Calculated properties

Mo2S5TeW [P3m1, no. 156] was studied in LDA, where its unit-cell volume equals 162.2 Å³ and its number of atoms in the cell equals 9.
Within SCAN+rVV10, CsI3V [P63/mmc, no. 194] (remark: not the ground state) is found to have a unit-cell volume of 391.2 Å³ and a number of atoms in the cell of 10.
Within r2SCAN, SeTeZn2 [P3m1, no. 156] is found to have a unit-cell volume of 101.8 Å³ and a number of atoms in the cell of 4.
CoGePtSi [Pm, no. 6] was studied in MACE-MPA-0 (machine-learned potential), where its unit-cell volume (8 atoms) equals 113.8 Å³ and its volume per atom equals 14.23 Å³.
O2Sb [Pna21, no. 33] was studied in r2SCAN, where its unit-cell volume (24 atoms) equals 313.0 Å³.
t-O2Zr was studied in PBE, where its unit-cell volume equals 69.30 Å³ and its number of formula units Z equals 2.
Fe2PdPtTe8 [C2/m, no. 12] was studied in PBEsol, where its unit-cell volume equals 557.1 Å³, its number of atoms in the cell equals 24 and its volume per atom equals 23.21 Å³.
rhombohedral KNbO3 was studied in optB88-vdW, where its unit-cell volume (hexagonal axes) equals 199.4 Å³, its number of atoms in the cell equals 15 and its volume per atom equals 13.29 Å³.
CrCl2 [C2/m] was studied in r²SCAN+rVV10, where its unit-cell volume (Z = 2) equals 134.9 Å³.
B4FeNi3 [Cm, no. 8] was studied in SevenNet-0 (machine-learned potential), where its unit-cell volume equals 128.8 Å³ and its number of formula units Z equals 2.
Within MACE-MPA-0 (machine-learned potential), Mg2HfZrO6 [P4/mmm] is found to have a unit-cell volume of 137.8 Å³ and a number of formula units Z of 1.
LiNZn [P42/mmc, no. 131] was studied in LDA, where its unit-cell volume (Z = 2) equals 56.14 Å³.
Within r2SCAN, CaFe3 [P4mm, no. 99] is found to have a unit-cell volume of 75.00 Å³, a number of atoms in the cell of 4 and a volume per atom of 18.75 Å³.
Mo3NbO8 [P2/m] was studied in r2SCAN, where its unit-cell volume equals 139.1 Å³, its number of atoms in the cell equals 12 and its volume per atom equals 11.60 Å³.
Within PET-OMat-S (machine-learned potential), Si4Ge3C [P-43m] is found to have a unit-cell volume (Z = 1) of 147.5 Å³.
Within PBE+D3(BJ), α-CaF2 is found to have a unit-cell volume of 163.4 Å³, a number of formula units Z of 4 and a volume per atom of 13.61 Å³.